DFT results

SnAlSe (R-3m), holes in the valence band | HSE06+SOC | S at carrier concentration 1e+21 cm⁻³ and T = 600 K: 17 uV/K
SnP2S6 (R3), n-type carriers | r2SCAN+SOC | S at carrier concentration 1e+18 cm⁻³ and T = 300 K: -423 uV/K | S at carrier concentration 1e+19 cm⁻³ and T = 300 K: -238 uV/K | S at carrier concentration 1e+20 cm⁻³ and T = 300 K: -136 uV/K | S at carrier concentration 1e+21 cm⁻³ and T = 300 K: -76 uV/K
Al8Cu2Co3 (Cmmm) | r²SCAN | N_3d(EF) of Co in states/(eV·Co atom): 0.54 | N_3d(EF) of Cu in states/(eV·Cu atom): 0.068 | N_3p(EF) of Al in states/(eV·Al atom): 0.22
C3H14F5N (P-1) | r2SCAN+rVV10 shifted to the HSE06 gap | photon energy hν at the 1 per micron onset of direct absorption: 9.94 eV | calculated onset–gap separation (E_onset − E_gap): 0.18 eV | photon energy hν at the 10 per micron onset of direct absorption: 10.53 eV | direct absorption coefficient at 589 nm: 0.00 per μm | ideal solar cell efficiency η (thickness L = 0.5 μm, direct absorption): 0.0 %
La2PdIrMg4 (Amm2) | PET-OMAD-S (machine-learned potential) | lowest zone-centre optic mode frequency (negative when imaginary): 57.31 1/cm
AgMgInSe3 (Cm) | r2SCAN+SOC (remark: The undoped crystal's own electrons and holes change the coefficient by 10 μV/K or more up to 10¹⁸ per cm³ at 600 K and up to 10¹⁹ at 900 K, and the second set's often at heavier doping and lower temperature too. Those values hang on the gap, and on giving electrons and holes the same relaxation time. r2SCAN usually makes a gap too narrow. HSE06 gives these bands a gap of 1.21 eV) | intrinsic Seebeck coefficient at 600 K: -365 uV/K | intrinsic Seebeck coefficient at 900 K: -243 uV/K
amorphous Al67La26Si7 oxide | r2SCAN+rVV10 (remark: a learned potential made the glass) | gravimetric density: 4.099 g/cm^3 | tensile modulus: 101.624 GPa | mean cation coordination number: 4.970 | mean bond length: 2.043 Å | per-atom formation energy: -3.366 eV atom⁻¹
CsCoCrCl6 (C2) | r2SCAN+U+rVV10 | me*: 19.00 m_e
P6_3/mmc Re(0001) deposited on R-3m AgScO2(0001) | r2SCAN+rVV10 | shortest interfacial contact distance: 2.72 Å | potential step due to the interface dipole: 1.10 eV
AgMgF6 (P-1) | r²SCAN | Néel point: 2.0 K | TMF: 2.9 K | Weiss constant θ: -0.88 K | energy span of the magnon dispersion: 2.4 meV | highest magnon speed: 0.75 km/s | lowest magnon velocity: 0.24 km/s
Ni9Co2Pt (P4/mmm), pressurized to 4 GPa | LDA+SOC | DOS within ~0.4 eV of EF: 1.476 states/eV per atom | maximum atom-resolved spin moment: 1.683 μ_B | maximum absolute local orbital moment: 0.090 μ_B
P6_3/mmc Ta4AlC3(0001) deposited on Pn-3m Cu2O(111) | r2SCAN+rVV10 (remark: this method failed a lab check: work of separation) | work of separation: 3.60 J m-2
ZrLi2GeTe4 (P2/m) | r2SCAN+rVV10 | N_4d(EF) of Zr in states/(eV·Zr atom): 0.11 | N_4s(EF) of Ge in states/(eV·Ge atom): 0.004 | N_4p(EF) of Ge in states/(eV·Ge atom): 0.00 | N_5s(EF) of Te in states/(eV·Te atom): 0.00 | N_5p(EF) of Te in states/(eV·Te atom): 0.006
Pr5Si2O17Se3F (P-1), magnesium incorporated on the praseodymium sublattice (Mg_Pr), site multiplicity 2, Wyckoff letter i, coordinates 0.31, 0.92, 0.14 | r2SCAN with HSE06 band edges | ZPL of the conduction-band-to-defect transition (initial charge state 0): 4.19 eV | reorganisation energy λ for electron capture by a centre of charge 0: 1.33 eV | mean phonon energy ħω for electron capture at q = 0: 62 meV | classical barrier height Eb for radiationless electron capture at defect charge 0: 1.53 eV | luminescence band maximum for radiative capture of an electron by the defect with charge 0: 2.86 eV | FWHM at 300 K of the luminescence from electron capture by a centre of charge 0: 0.74 eV
P63mc GaN(11-20) on Cmcm Ta3N5(110) | r2SCAN+rVV10 with HSE06 band edges | hole barrier from GaN into Ta3N5: 0.184 eV | electron barrier from Ta3N5 into GaN: 1.15 eV
Sn3Zr5N (P6_3/mcm) | r²SCAN | interband contribution to ε2 at 0.5 eV: 34 | interband contribution to ε2 at 0.75 eV: 28 | interband contribution to ε2 at 1 eV: 23 | interband contribution to ε2 at 1.25 eV: 18 | interband contribution to ε2 at 1.5 eV: 21 | interband contribution to ε2 at 2 eV: 17
Mg6B2N (P-6m2) | r²SCAN | volume per atom: 15.4 Å^3/atom
amorphous C51H49 at 1.536 g/cm³ | r2SCAN+rVV10 (remark: a learned potential made the glass) | pressure: 4.0 GPa
NbScO4 (I4_1/a) | r2SCAN shifted to the HSE06 gap | ordinary index no at 589 nm (E ⊥ c): 2.31 | c-axis refractive index at 589 nm: 2.17
Pt12NiCr3 (P4/mmm) | r²SCAN | volume per atom: 14.7 Å^3/atom
AlBiGeO5 (C2/c) | r2SCAN shifted to the HSE06 gap+SOC | refractive index n (λ → ∞): 2.10 | clamped-ion dielectric permittivity ε(∞): 4.40 | refractive index n (λ = 589 nm): 2.17 | zero-frequency electronic birefringence Δn(0): 0.067 | birefringence value (Δn) at λ = 589 nm: 0.065 | Abbe number Vd: 21
Fe2O3H3Cl (P2_1/c) | r2SCAN+U | magnetization M: 0.00 μ_B/atom
Ag3PSe4 (Pmn2_1), interstitial lithium (Li_i), growth conditions most conducive to defect formation | r2SCAN with HSE06 band edges (remark: further charges may be stable) | defect formation energy with EF halfway between the VBM and CBM: 0.83 eV
Nb5Te4(101) surface (I4/m), d_slab = 6.8 Å | HSE06 | electron work function: 3.95 eV
BaNi2InSn (P4/nmm) | r²SCAN | hyperbolic window width: 0.00 eV | mean imaginary dielectric constant ε₂ due to interband transitions at wavelengths of 800 to 2500 nm: 31
Sc3S (R-3c) | r²SCAN | volume per atom: 22.6 Å^3/atom
Sr2Pt3AgGa4 (P-4m2) | r²SCAN | average net Bader charge per Sr atom: 1.44 e | average net Bader charge per Pt atom: -1.35 e | average net Bader charge per Ag atom: -0.38 e | average net Bader charge per Ga atom: 0.39 e
Cs2NaMg2H7 (I4/mmm) | r2SCAN+rVV10 shifted to the HSE06 gap | ordinary index no at 589 nm (E ⊥ c): 1.91 | c-axis refractive index at 589 nm: 1.88
monolayer HfSSe stacked on monolayer W0.5Mo0.5Te2 | HSE06 with r2SCAN's spin-orbit shift (remark: unreliable, as it has next to no gap) | calculated energy gap of W0.5Mo0.5Te2: 1.29 eV | calculated energy gap of HfSSe: 1.41 eV
Heusler LuPd2In (Fm-3m) | r²SCAN | ħω_p: 6.35 eV | RMS Fermi velocity: 8.08 ×10⁵ m/s | ρλ: 10.1 ×10⁻¹⁶ Ω m²
Cu2MgNd2 (P4/mbm) | r²SCAN | electric field gradient Vzz at Mg: 0.83 ×10²¹ V/m² | EFG asymmetry (Mg): 0.00 | unsigned quadrupole coupling constant (QCC) of Mg: 3.98 MHz | position of the highest-frequency peak in the magnesium NQR spectrum: 1.19 MHz | electric field gradient Vzz at Cu: 4.46 ×10²¹ V/m² | EFG asymmetry (Cu): 0.43
ordered Mg0.4Cd0.2Zn0.4Se (I-4m2) | WC | me*: 0.13 m_e